[PET-OMat-S (machine-learned potential)] KBe2BO3F2 (R32): unit cell volume (hexagonal axes, Z = 3) = 336.6 Å³
[r²SCAN+rVV10] orthorhombic CsGe12Sb8Te4Zr12 (No. 65): unit-cell volume = 1730 Å³, number of atoms in the cell = 74, volume per atom = 23.38 Å³